First-principles data

Crystal; Space group; Theory; Formation energy [eV per atom]
MgCdZn2Te4; Amm2; DFT-PBEsol; -0.49
PrBe13; Fm-3c; DFT-r2SCAN; -0.16